Calculated properties

Task: estimate the r2SCAN+U result for Ba3Fe4MoO12 (R3).
Answer: unit-cell volume (hexagonal axes, 60 atoms) 997.2 Å³

Q: What does PET-OMat-S (machine-learned potential) give for CsCl-type InLa (Pm-3m)?
A: The conventional cell volume (2 atoms) is 62.15 Å³.

Q: What does r2SCAN meta-GGA give for Li₃YN₂ (Ia3̄)?
A: The unit cell volume is 1139 Å³ and the number of atoms in the cell is 96.

Task: estimate the DFT (PBEsol) result for RuCo₂CuAl₄ (I4/mmm).
Answer: conventional cell volume 194.3 Å³ and number of formula units Z 2